- nordenskiöldine (CaB$_2$SnO$_6$): PW91 volume of the conventional unit cell (hexagonal axes) 340.4 Å³, number of formula units Z 3
- monoclinic ordered Sb$_2$Se$_{0.5}$Te$_{2.5}$ in P2/m: MACE-MPA-0+D3(BJ) (machine-learned potential) volume of the conventional unit cell (10 atoms) 306.3 Å³